First-principles data

r²SCAN+DMFT at 600 K with a fixed double counting gives Ge1 La4 Ni3 (space group Amm2, no. 38) (double counting: fixed, bands: r2scan, kelvin: 600) a relative DMFT spectral weight of the magnetic ions at the poorer gap edge (taken as 0 for no gap or a gap set by a wide band) of 0.00 % and an electronic heat capacity coefficient by DMFT of 19.60 mJ/(mol K²).
PET-OMAD-S (machine-learned potential) gives Al1 Ni1 Ru1 Ti1 (space group P4mm, no. 99) a S at 298.15 K of 105.36 J/(mol K).